- Ruddlesden-Popper Ba2SnO4 (I4/mmm): DFT (PBE) unit cell volume 237.5 Å³, number of atoms in the cell 14
- CrB-type LaGa (No. 63): r2SCAN meta-GGA cell volume 224.3 Å³, number of atoms in the cell 8
- BeTaSi (No. 194): DFT (PBEsol) conventional cell volume 75.61 Å³, number of formula units Z 2
- CdAl2B6 (P6/mmm): PET-OMAD-S (machine-learned potential) volume of the unit cell 84.31 Å³, number of atoms in the cell 9, volume per atom 9.368 Å³
- LaAuIn5 (P4/mmm): r2SCAN meta-GGA unit-cell volume 179.4 Å³, number of atoms in the cell 7
- Zr₄NO (No. 113): r2SCAN meta-GGA unit-cell volume (Z = 2) 192.9 Å³
- Mg3ZnSe4 (P-43m): r²SCAN+rVV10 cell volume 200.9 Å³, number of formula units Z 1
- Ti₂MoCo₂IrSi₃ (No. 6): PET-OMat-S (machine-learned potential) conventional cell volume 120.8 Å³, number of formula units Z 1, volume per atom 13.42 Å³
- ZrNbSe2Te2 (P3m1): rVV10 unit cell volume 161.6 Å³, number of atoms in the cell 6, volume per atom 26.94 Å³
- Mo₃As (No. 223): r2SCAN meta-GGA unit-cell volume 120.2 Å³, number of formula units Z 2
- Y₂W₃O₁₂ (No. 155): r2SCAN meta-GGA conventional cell volume (hexagonal axes, 51 atoms) 1104 Å³, volume per atom 21.64 Å³
- MgCu₂GeTe₄ (No. 121): PBEsol+D3(BJ) volume of the unit cell (16 atoms) 430.2 Å³, volume per atom 26.89 Å³
- Ga₃Al₃N₅P (No. 156): DFT (PBEsol) unit cell volume (Z = 1) 147.5 Å³
- InGaPAs (R3m): PET-MAD-S 1.6 (machine-learned potential) unit-cell volume (hexagonal axes) 291.3 Å³, number of formula units Z 3, volume per atom 24.27 Å³
- Cu2TeSe (P-6m2): DFT (PBEsol) cell volume V (12 atoms) 262.8 Å³
- MgZnS₂ (No. 33): HSE06 hybrid DFT unit cell volume 341.3 Å³, number of atoms in the cell 16